Calculated properties

crystal  space group  case  method  result  observed
TmNi2B2C  I4/mmm  -  r²SCAN+D3  length of lattice vector a 3.450 Å; c 10.451 Å  a = 3.494, c = 10.613 Å (298 K)
orthorhombic ZrSi2C3  Imm2  -  r2SCAN meta-GGA  length of lattice vector a 3.211 Å; lattice constant b 9.925 Å; c 4.569 Å; crystal density 4.183 g cm⁻³; ⟨dNN⟩ 1.930 Å  -
trigonal SnPbMg2Se2Te2  P3m1  -3% (0001) biaxial strain  HSE06 hybrid DFT  length of lattice vector a 4.130 Å; c 16.58 Å; crystal density 5.338 g cm⁻³; ⟨dNN⟩ 2.736 Å; minimum first-shell coordination distance d_min of Mg 2.530 Å; maximum first-shell bond length around magnesium 2.920 Å  -
monoclinic C4S6  P21/c  P = 6 GPa  r²SCAN+D3(BJ)  length of lattice vector a 6.711 Å; lattice constant b 10.09 Å; c 9.238 Å; crystal density 2.658 g cm⁻³; ⟨dNN⟩ 1.596 Å; minimum first-shell coordination distance d_min of C 1.371 Å  -
triclinic Hg2TeS  P1  -  DFT (PBEsol)  length of lattice vector a 4.395 Å; lattice constant b 7.486 Å; c 10.61 Å; crystal density 8.693 g cm⁻³; ⟨dNN⟩ 2.543 Å; minimum first-shell coordination distance d_min of Hg 2.418 Å  -
cubic CaAgCu4  F-43m  -  r2SCAN meta-GGA  length of lattice vector a 7.110 Å; crystal density 7.433 g cm⁻³; ⟨dNN⟩ 2.646 Å  -
monoclinic Ba4Se2IBr  P2/m  S-for-Se substitution (site 2 of 2), 1-in-8 replacement  r2SCAN meta-GGA  length of lattice vector a 8.141 Å; lattice constant b 4.708 Å; c 8.323 Å; average bond length at the dopant site (6 nearest neighbors) 3.139 Å; relative change in mean atomic volume -0.707 %  -
IrRh6Zn  P4/mmm  -  r2SCAN meta-GGA  length of lattice vector a 3.801 Å; c 7.615 Å  -